Crystal; Symmetry; Theory; Result
Eu2OI2; Ibam, no. 72; r2SCAN; "cell volume V 615.2 Å³; number of atoms in the cell 20; volume per atom 30.76 Å³"
platinum(IV) sulfate; C2/m, no. 12; r2SCAN+rVV10; "cell volume V 281.6 Å³; number of formula units Z 2"
In2Al5; C2/m, no. 12; PET-OMAD-S (machine-learned potential); "cell volume V 269.9 Å³; number of atoms in the cell 14"
lithium ruthenate; P2_1/m, no. 11; r2SCAN; cell volume V (Z = 4) 207.6 Å³